WRu$_{5}$Al$_{4}$ (space group P4/mmm, no. 123) | r²SCAN | volume of the conventional unit cell (10 atoms) 136.2 Å³
CdIn$_{2}$Se$_{4}$ (space group P$\bar{4}$2m, no. 111) | HSE06 | volume of the conventional unit cell (7 atoms) 206.6 Å³